Simulation summary

At the AMSET without the carriers' screening of phonons (r2SCAN's bands fitted to HSE06's, with spin-orbit coupling) level, Ga2In2AuAg3Te8 (P-4) (temperature: 900, bands: hse06, carriers: holes, doping: 19) shows a hole mobility at 900 K (AMSET) of 29 cm²/Vs, an AMSET hole mobility along the second-best axis at 900 K of 29 cm²/Vs, a Fröhlich scattering fraction for holes in the impurity-free crystal at 900 K of 89 %, an intrinsic hole–polar-phonon scattering rate at 900 K of 96.6 per ps, a μh (p = 10¹⁹ cm⁻³, 900 K, AMSET) of 25 cm²/Vs and an AMSET electrical conductivity at 900 K for a hole concentration of 10¹⁹ cm⁻³ of 41 S/cm.